compound & symmetry & method & result \\
\hline
Al3NiCo & P3m1, no. 156 & PET-OMat-S (machine-learned potential) & cell volume V (Z = 1) 68.62 Å³; volume per atom 13.72 Å³ \\
TcCaSiO5 & C2/c, no. 15 & r2SCAN meta-GGA & volume of the unit cell 379.2 Å³; number of atoms in the cell 32 \\
manganese diantimonide & I4/mcm, no. 140 & DFT (PBE) & unit-cell volume 253.8 Å³; number of formula units Z 4 \\
ZnAuCuGeTe4 & I-4, no. 82 & r2SCAN+D3(BJ)-ATM+SOC & unit cell volume (Z = 2) 450.3 Å³; volume per atom 28.15 Å³ \\
TaNbC & P2/m & DFT-LDA & volume of the conventional unit cell 81.18 Å³; number of formula units Z 2 \\
La2Al3Ge4 & Cmce & r2SCAN meta-GGA & volume of the unit cell (Z = 4) 749.9 Å³ \\
GaYBa2Po5 & Cmc21, no. 36 & r2SCAN meta-GGA & unit cell volume (Z = 4) 1396 Å³; volume per atom 38.77 Å³ \\
Ni5AuPd2 & Cmmm & HISS & cell volume V (Z = 2) 219.5 Å³; volume per atom 13.72 Å³ \\
CaLaIrGa & Amm2 & DFT (PBEsol) & conventional cell volume (Z = 2) 192.1 Å³ \\
A15 IrMo3 & - & DFT-LDA & unit cell volume (8 atoms) 118.4 Å³ \\
PbCu4(SeO3)4Br2 & C2/c & r2SCAN meta-GGA & unit cell volume (Z = 4) 1498 Å³ \\
La2(CN2)3 & R-3c & r2SCAN meta-GGA & volume of the unit cell (hexagonal axes, Z = 6) 1280 Å³ \\